DFT results

| formula | symmetry | method | result |
|---|---|---|---|
| In3SbTe2 | Immm | r2SCAN | total e–ph coupling constant 0.44; share of the total EPC constant due to the three lowest-frequency phonon branches 16 %; superconducting critical temperature T_c 0.34 K; superconducting Tc from anisotropic theory 0.35 K; Tc (McMillan) 0.39 K; critical temperature T_c estimated with the Allen–Dynes equation 0.39 K |
| tetragonal Zn3Pd2Ni | P4/mmm | r2SCAN | total e–ph coupling constant 0.21; share of the total EPC constant due to the three lowest-frequency phonon branches 43 %; superconducting critical temperature T_c 0.00 K; superconducting Tc from anisotropic theory 0.00 K; phonon-enhanced Sommerfeld coefficient 6.4 mJ/(K² mol of formula units); spin-summed density of states at the Fermi energy 0.37 per eV per atom |